Calculated properties

At the r2SCAN level, apatite-type strontium chlorovanadate shows an in-plane (ab) electron effective mass of 24 m0 and an electron mass parallel to the c-axis of 7.9 m0.
According to HSE06, Cs₂VBr₄ (#139) has a calculated E_g (direct) of 3.79 eV.
At the r2SCAN+rVV10 level, C₁₂H₆N₄O₂Zn (#7) shows a Zn 3d PDOS per atom integrated over occupied states of 9.9, a centre of gravity of the occupied Zn 3d states with respect to the top of the valence band of -5.62 eV, a C 2p PDOS per atom integrated over occupied states of 2.6, a centre of gravity of the occupied C 2p states with respect to the top of the valence band of -5.16 eV, an O 2p PDOS per atom integrated over occupied states of 4.8 and a centre of gravity of the occupied O 2p states with respect to the top of the valence band of -4.29 eV.
According to r2SCAN, AgGaCr₄S₈ (#216) (at 600 K) has a median MFP of heat-carrying phonons of 81 nm, a v_median of heat-carrying phonons of 2.8 km/s and a median relaxation time τ of the heat carriers of 30 ps.
According to r2SCAN, the (001) face of SrAg₂GeSi (#107) (half a layer of Ge termination above Sr) has a vacuum work function of 3.67 eV.
According to r2SCAN, SrMgPd (#62) has a strontium electric field gradient (V_zz) of 2.99 ×10²¹ V/m², a Sr quadrupolar asymmetry parameter η_Q of 0.03, a magnitude of the Sr quadrupole coupling constant of 22.0 MHz, a highest zero-field quadrupole resonance frequency of the Sr nuclei of 3.67 MHz, a magnesium electric field gradient (V_zz) of 0.08 ×10²¹ V/m² and a Mg quadrupolar asymmetry parameter η_Q of 0.31.
According to r2SCAN, LaInSb₂ (#62) has a volume per atom of 29.8 A^3/atom.
At the r2SCAN level, Y₅Ni₂Al (#140) shows a plasma frequency ω_p of 2.14 eV, a Fermi velocity v_F (rms) of 2.21 ×10⁵ m/s, a product of resistivity and mean free path of 26.2 ×10⁻¹⁶ Ω m², an ω_p,min of 2.12 eV, a highest plasma frequency ω_p in any direction of 2.17 eV and a resistivity × MFP along the best axis of 25.1 ×10⁻¹⁶ Ω m².
According to r2SCAN, Co₅Te₈ (#12) has a magnetic moment per atom of 0.15 μB/atom.
At the r2SCAN level, Ni₂Zn (#62) shows a magnetic moment per atom of 0.13 μB/atom.
At the r2SCAN+rVV10 shifted to the HSE06 gap level, AgGeH₂F₈ (#2) shows a direct absorption edge (α = 1 μm⁻¹) of 3.21 eV, a calculated absorption edge offset above E_g of 0.12 eV, a direct absorption edge (α = 10 μm⁻¹) of 3.48 eV, a direct optical absorption coefficient α at λ = 589 nm of 0.00 per μm and an ideal solar cell efficiency for a 0.5 μm thick absorber with direct absorption only of 2.0 %.
According to r2SCAN+U+rVV10, Pb₅Mn₃Cl₁₆ (#8) has a Curie-Weiss temperature θ_CW of 1.8 K.
At the r2SCAN+rVV10 level, PuF₄ (plutonium tetrafluoride) (#69) shows a modulus of the Pu atomic spin moment with SO coupling of 3.36 μ_B.
At the r2SCAN+rVV10 with HSE06 band edges level, Pnnm InS(010) grown on P6₃/mmc SrIn₂P₂(10-10) shows a valence band step from the substrate to the film of -1.26 eV and a conduction band step from the substrate to the film of -0.38 eV.
At the r2SCAN level, Nd2BiO2 (I4/mmm) shows a G of 33.2 GPa, an elastic modulus (E) of 85.9 GPa, a ν of 0.29, a calculated density of 7.83 g cm⁻³, a bulk modulus under hydrostatic loading of 68.2 GPa and an A_U of 0.53.
According to r2SCAN, LiLa(CO₃)₂ (#15) has a C44 of 41.2 GPa, a C55 of 44.5 GPa, a C66 of 46.5 GPa, a C15 of 21.3 GPa, a C25 of 7.6 GPa and a C35 of 21.9 GPa.
According to HSEsol, CeNi₂P₂ (#139) (remark: doubtful: the average over energy may be far from the value at the Fermi level itself, and can even change the other way) has a D(E) averaged from about 0.4 eV below to about 0.4 eV above E_F of 0.502 states/eV per atom.
At the r2SCAN level, TiFeCo₂Ir₂Ga₂ (#115) shows a G of 89.2 GPa, an elastic modulus (E) of 235 GPa, a ν of 0.32, a calculated density of 11.8 g cm⁻³, a bulk modulus under hydrostatic loading of 213 GPa and an A_U of 1.0.
According to HSE06, Rb2LiNp3S8 (P1) has a calculated band gap of 1.38 eV.
At the r2SCAN level, Co₂NiPd₆ (#69) shows a mean Bader atomic volume of cobalt of 10.6 Å3, a mean Bader atomic volume of nickel of 10.8 Å3 and a mean Bader atomic volume of palladium of 15.3 Å3.
According to r2SCAN+rVV10, C₈H₁₂O₈Si (#114) has a Pugh's ductility index (B/G) of 2.14, a compressional wave velocity of 3.56 km/s, a shear-wave speed c_s of 1.91 km/s, a mean sound velocity v_m of 2.13 km/s, a Debye temperature T_D of 300 K and a theoretical minimum κ_L of 0.92 W/(m K).
At the PBEsol level, Cr₂Ir₅Au (#139) shows a volume per atom of 13.8 A^3/atom.
At the r2SCAN level, La2PtCu4Ga3 (P-4m2) shows a hyperbolic bandwidth of 0.00 eV and an average interband dielectric loss factor ε″ over the 800–2500 nm band of 41.
At the r2SCAN level, Ca₂Cu₃InGa₄ (#115) shows a product of resistivity and electron mean free path along the least favourable axis of 17.1 ×10⁻¹⁶ Ω m².
According to HSE06, BiHfTaO₆ (#163) has a calculated E_g (direct) of 4.13 eV, a calculated band gap with SOC of 2.92 eV and a calculated spin-orbit-corrected direct band-gap energy of 3.19 eV.
At the r2SCAN with HSE06 band edges level, a vanadium-for-beryllium substitution in wurtzite beryllium oxide (#186) (in the growth that favours it most) shows a ΔE_f(q = +3) with the Fermi energy at the VBM of -5.20 eV, a ΔE_f(q = +2) with the Fermi energy at the VBM of -4.12 eV, a ΔE_f(q = 0) with the Fermi energy at the VBM of 3.54 eV, a ΔE_f(q = -1) with the Fermi energy at the VBM of 11.08 eV and a ΔE_f(q = -2) with the Fermi energy at the VBM of 20.05 eV.
At the r2SCAN level, Mo₂Ni₆Ir (#69) shows a calculated band gap of 0.00 eV.
At the r2SCAN level, BaCu₇Zn₅ (#44) shows a D(E_F) of 0.41 per eV per atom.
At the r2SCAN level, K₂Pd₂US₄ (#12) shows a mean Bader atomic volume of potassium of 20.9 Å3, a mean Bader atomic volume of palladium of 18.4 Å3, a mean Bader atomic volume of uranium of 18.5 Å3 and a mean Bader atomic volume of sulfur of 27.2 Å3.
At the HSE06 level, Fe₄As₃PSe₄ (#2) (P-1 order with 50% unlike pairs) shows an E_f of -0.05 eV atom⁻¹.
At the r2SCAN level, Mg₅SSeTe₃ (#160) shows a frequency of the lowest Γ-point optical mode (negative values denote imaginary frequencies) of 29.48 1/cm, an ε_∞ (isotropic average) of 4.667, a static refractive index n(0) averaged over directions of 2.160 and a birefringence (n_e − n_o) of -0.009.
According to r2SCAN, TiVB₄ (#191) (remark: metallic, and in good metals electrons carry most of the heat) has an electronic thermal conductivity from the Wiedemann–Franz law at 300 K of 91 W/(m K), a Pugh's ductility index (B/G) of 1.06, a compressional wave velocity of 11.4 km/s, a shear-wave speed c_s of 7.36 km/s, a mean sound velocity v_m of 8.08 km/s, a Debye temperature T_D of 1197 K and a theoretical minimum κ_L of 3.6 W/(m K).